Simulation summary

CoPd2Ni9 (space group P4/mmm) by MACE-MPA-0 (machine-learned potential) => unit cell volume 141.0 Å³, number of formula units Z 1, volume per atom 11.75 Å³
CaIF (space group P4/nmm, No. 129) by rev-vdW-DF2 => unit-cell volume (Z = 2) 143.8 Å³
Sb2O2Se (space group I4/mmm, No. 139) by DFT-HSE06 => unit cell volume 166.9 Å³, number of formula units Z 2, volume per atom 16.69 Å³
Li2MgThTe4 (space group P2/m, No. 10) by DFT-r2SCAN => unit-cell volume (Z = 1) 231.4 Å³, volume per atom 28.92 Å³
SnSi3C2Ge2 (space group Cm) by DFT-r2SCAN => volume of the conventional unit cell 263.4 Å³, number of formula units Z 2, volume per atom 16.46 Å³
ZrWC (space group P-62m, No. 189) by DFT-r2SCAN => unit cell volume 121.0 Å³, number of atoms in the cell 9, volume per atom 13.44 Å³
InAl3Ga2PAs5 (space group Cm, No. 8) by PET-OMat-S (machine-learned potential) => volume of the unit cell 577.5 Å³, number of atoms in the cell 24, volume per atom 24.06 Å³
Z-phase TaCrN by HISS => cell volume 64.73 Å³, number of atoms in the cell 6
GeSi2N4 (space group I-42d, No. 122) by DFT (LDA) => unit cell volume 276.8 Å³, number of formula units Z 4
Na3Y2SbO4 (space group P-3m1) by DFT-r2SCAN => cell volume 163.1 Å³, number of atoms in the cell 10, volume per atom 16.31 Å³
YBiIrO5 (space group P-1, No. 2) by HSE06+D3 => unit-cell volume (Z = 4) 405.8 Å³
MgCu2O4 (space group R3m, No. 160) by DFT-PBE => unit-cell volume (hexagonal axes) 442.2 Å³, number of atoms in the cell 42
D019 YMg3 by DFT-PBE => cell volume V 201.0 Å³, number of formula units Z 2, volume per atom 25.12 Å³
PtNiGe2 (space group Pmn2_1, No. 31) by DFT-PBEsol => unit cell volume 118.1 Å³, number of atoms in the cell 8
CaRuB (space group P4/nmm, No. 129) by DFT-PBEsol => unit cell volume 125.0 Å³, number of atoms in the cell 6
PbBi30TcSe40S8 (space group P1, No. 1) by r2SCAN+rVV10 => cell volume V (80 atoms) 2366 Å³